First-principles data

- ordered In0.5Ga0.5As in Amm2, Sn_As (next to 1 As and 5 In), sublattice concentration 1/24: HSE06 substitution energy 0.44 eV
- Ti3TaAl2N2 in P3m1, C substituting for N (next to 3 Ta and 3 Ti), 1 in 8: MACE-MPA-0 (machine-learned potential) substitution energy 1.16 eV
- rock-salt PbTe in Fm-3m, Nb_Pb, sublattice concentration 1/16: r2SCAN+rVV10 (remark: doubtful) substitution energy 1.68 eV
- ordered Mg0.5Hg0.25Zn0.25Te in P-4m2, Cd_Zn, sublattice concentration 1/4: MS-PBEl (remark: doubtful: it includes the strain energy of another functional's geometry) substitution energy -0.16 eV
- Ta2 Te3, Cl_Te (site 2 of 3) in a sheet, sublattice concentration 1/18: r2SCAN+SOC (remark: doubtful: it includes the strain energy of another functional's geometry) substitution energy -1.14 eV
- Al2 Ni4 Sc1 Ti1 in P4/mmm, Ta_Ti, sublattice concentration 1/4: r2SCAN substitution energy 0.55 eV
- β1-Ni3Si, Nb_Si, sublattice concentration 1/8: HSE06 (remark: doubtful: it includes the strain energy of another functional's geometry) substitution energy 0.87 eV
- Ag1 Ba1 S2 Sc1 Se1 in Cmcm, Cd_Ag, sublattice concentration 1/6: AM05 (remark: doubtful: it includes the strain energy of another functional's geometry) substitution energy 0.37 eV
- rock-salt InAs in Fm-3m, Si substituting for As, 1 in 16: PBEsol substitution energy 0.98 eV
- anti-NiAs-type NbN, In_Nb, sublattice concentration 1/18: PBEsol substitution energy 4.88 eV
- Al1 Ca1 F6 In1 in P312, La_Ca, sublattice concentration 1/6: mBEEF (remark: doubtful: it includes the strain energy of another functional's geometry) substitution energy 1.30 eV
- SrBiVO5 in P-1, F substituting for O (site 3 of 5), 1 in 20: PBEsol substitution energy 0.03 eV